When Al5As2 [P-4m2, tetragonal] is calculated with r²SCAN, the unit-cell volume is 417.3 Å³ and the number of formula units Z is 3.

When Li3PS3 [R3m, rhombohedral] is calculated with SevenNet-l3i5 (machine-learned potential), the cell volume V (hexagonal axes, Z = 3) is 383.8 Å³ and the volume per atom is 18.28 Å³.